1. half-Heusler LiMgBi (F-43m): r2SCAN conventional cell volume 310.9 Å³, number of formula units Z 4, volume per atom 25.91 Å³
2. Y₇SbAs₅ (Cmcm): r2SCAN+rVV10 conventional cell volume 1347 Å³, number of atoms in the cell 52, volume per atom 25.91 Å³
3. Ba₃ZrTi₂O₉ (P4mm): MACE-MPA-0+D3(BJ) (machine-learned potential) conventional cell volume 205.4 Å³, number of formula units Z 1
4. Ru₃Mo (Pm-3m): r2SCAN conventional cell volume (4 atoms) 56.06 Å³, volume per atom 14.01 Å³
5. BiSF (P63mc): SevenNet-l3i5+D3(BJ) (machine-learned potential) conventional cell volume 127.6 Å³, number of formula units Z 2, volume per atom 21.27 Å³
6. Sr4Te2BrCl3 (Cm): PET-MAD-S 1.6 (machine-learned potential) conventional cell volume (20 atoms) 657.7 Å³
7. Au₄MnCu (P2/m): r2SCAN+rVV10 conventional cell volume (Z = 1) 95.69 Å³
8. ZrSiO4 (P2): rigid-ion Morse (force field) conventional cell volume 355.6 Å³, number of atoms in the cell 18, volume per atom 19.75 Å³
9. MoO2I2 (C2/c): rVV10 conventional cell volume 502.9 Å³, number of atoms in the cell 20
10. Ir₂In₃ (P-3m1): r2SCAN conventional cell volume 97.17 Å³, number of atoms in the cell 5
11. Ca₅PdAg₂ (Pbam): r2SCAN conventional cell volume (16 atoms) 461.9 Å³, volume per atom 28.87 Å³
12. LiBiTe₂ (I4₁/amd): r2SCAN conventional cell volume (16 atoms) 481.7 Å³